Computed values

amorphous LaAlO3, F on O's site, mean over sites, Fermi level at the valence band's top, against F2 molecules and O2 molecules / DFT (r2SCAN) (remark: the same calculation in HSE06 failed its lab check; a learned potential made the glass) / ΔEf (charge state +1) -2.77 eV / ΔEf (charge state 0) 1.03 eV / ΔEf (charge state -1) 4.73 eV
non-crystalline HfO2, point defect Fe_i, average over sites, Fermi level at the valence band maximum, chemical potential of Fe set to bcc metal / DFT (r2SCAN) (remark: the same calculation in HSE06 failed its lab check; a learned potential made the glass) / ΔEf (charge state +4) -5.18 eV / ΔEf (charge state +3) -5.09 eV / ΔEf (charge state +2) -3.67 eV / ΔEf (charge state +1) -0.75 eV / ΔEf (charge state 0) 3.00 eV
non-crystalline ZrO2, point defect Sb_Zr, site-mean value, εF = 0 at VBM, reference phases: antimony (rhombohedral), zirconium (ω) / DFT (r2SCAN) (remark: the same calculation in HSE06 failed its lab check; a learned potential made the glass) / ΔEf (charge state +1) 4.92 eV / ΔEf (charge state 0) 7.88 eV / ΔEf (charge state -1) 9.74 eV
ordered Hf0.5Zr0.5O2, point defect v_O⁰ (on the site with bonds of Zr 2.13, Hf 2.13, Hf 2.25, Zr 2.26 Å), ordered ferroelectric, q = 0 / DFT (r2SCAN) (remark: this method missed its lab check) / formation energy relative to ½ O2(g) 6.44 eV